DFT (r2SCAN) predicts that InPt4Sr (space group F-43m, No. 216) has a plasma frequency of 3.80 eV, a rms Fermi velocity of 5.75 ×10⁵ m/s and a resistivity times mean free path of 20.3 ×10⁻¹⁶ Ω m². DFT (r2SCAN) gives CoMg4Zn (space group I4/mcm, No. 140) a plasma frequency of 2.96 eV, a rms Fermi velocity of 3.95 ×10⁵ m/s, a resistivity times mean free path of 25.1 ×10⁻¹⁶ Ω m², a lowest plasma frequency of 2.67 eV, a highest plasma frequency of 3.09 eV and a resistivity times mean free path along best axis of 22.7 ×10⁻¹⁶ Ω m². DFT (r2SCAN) predicts that B3Rh7Zn5 (space group Pmma, No. 51) has a plasma frequency of 3.78 eV, a rms Fermi velocity of 4.80 ×10⁵ m/s, a resistivity times mean free path of 17.4 ×10⁻¹⁶ Ω m², a lowest plasma frequency of 2.09 eV, a highest plasma frequency of 5.31 eV and a resistivity times mean free path along best axis of 8.57 ×10⁻¹⁶ Ω m². DFT (r2SCAN) predicts that Pd3BBi (space group Pm-3m) has a plasma frequency of 5.02 eV, a rms Fermi velocity of 5.78 ×10⁵ m/s and a resistivity times mean free path of 12.2 ×10⁻¹⁶ Ω m². DFT (r2SCAN) gives GaLa3Pt8 (space group R3m, No. 160) a plasma frequency of 2.98 eV, a rms Fermi velocity of 3.24 ×10⁵ m/s, a resistivity times mean free path of 19.8 ×10⁻¹⁶ Ω m², a lowest plasma frequency of 2.93 eV, a highest plasma frequency of 3.00 eV and a resistivity times mean free path along best axis of 19.1 ×10⁻¹⁶ Ω m². DFT (r2SCAN) gives antiperovskite Co3CuN a plasma frequency of 3.02 eV, a rms Fermi velocity of 3.28 ×10⁵ m/s, a resistivity times mean free path of 22.1 ×10⁻¹⁶ Ω m² and a spin polarisation of current of 54 %. DFT (r2SCAN) gives Zr2PdZn (space group I4/mmm) a plasma frequency of 5.89 eV, a rms Fermi velocity of 4.85 ×10⁵ m/s, a resistivity times mean free path of 7.45 ×10⁻¹⁶ Ω m², a lowest plasma frequency of 5.54 eV, a highest plasma frequency of 6.06 eV and a resistivity times mean free path along best axis of 6.77 ×10⁻¹⁶ Ω m². DFT (r2SCAN) gives BaCuRhZn (space group R3m, No. 160) a plasma frequency of 4.41 eV, a rms Fermi velocity of 5.83 ×10⁵ m/s, a resistivity times mean free path of 15.4 ×10⁻¹⁶ Ω m², a lowest plasma frequency of 2.83 eV, a highest plasma frequency of 5.02 eV and a resistivity times mean free path along best axis of 12.1 ×10⁻¹⁶ Ω m². DFT (r2SCAN) gives Ag2Ga5Zn (space group C2/m, No. 12) a plasma frequency of 7.99 eV, a rms Fermi velocity of 11.7 ×10⁵ m/s, a resistivity times mean free path of 9.58 ×10⁻¹⁶ Ω m², a lowest plasma frequency of 7.44 eV, a highest plasma frequency of 8.61 eV and a resistivity times mean free path along best axis of 8.39 ×10⁻¹⁶ Ω m². DFT (r2SCAN) gives C3Sc2Ti2 (space group C2/m, No. 12) a plasma frequency of 2.54 eV, a rms Fermi velocity of 2.68 ×10⁵ m/s, a resistivity times mean free path of 22.7 ×10⁻¹⁶ Ω m², a lowest plasma frequency of 1.88 eV, a highest plasma frequency of 2.83 eV and a resistivity times mean free path along best axis of 16.5 ×10⁻¹⁶ Ω m². DFT (r2SCAN) predicts that Ga3N3Ti2V4 (space group C2/c, No. 15) has a plasma frequency of 2.36 eV, a rms Fermi velocity of 2.75 ×10⁵ m/s, a resistivity times mean free path of 25.5 ×10⁻¹⁶ Ω m², a lowest plasma frequency of 1.00 eV, a highest plasma frequency of 2.84 eV and a resistivity times mean free path along best axis of 18.2 ×10⁻¹⁶ Ω m². DFT (r2SCAN) predicts that Ge3NiSc4 (space group Pmm2, No. 25) has a plasma frequency of 2.85 eV, a rms Fermi velocity of 2.84 ×10⁵ m/s, a resistivity times mean free path of 19.8 ×10⁻¹⁶ Ω m², a lowest plasma frequency of 1.84 eV, a highest plasma frequency of 3.58 eV and a resistivity times mean free path along best axis of 14.6 ×10⁻¹⁶ Ω m².